[lab-measured] Cu3Au (Pm-3m, ordered L1_2): Sommerfeld coefficient = 2.6 mJ/(mol K²)